Crystal	Symmetry	Method	CBM effective mass [m0]
C13H10AgF3N4O3S	P-1, no. 2	r²SCAN+rVV10	1.30
CaAsP	Pna21	mBEEF	1.07